{"formula": "AlO64Si31", "sg": "C2", "xc": "r²SCAN", "remark": "the magnetic order is undecided", "magnetic moment [μB/atom]": 0.01}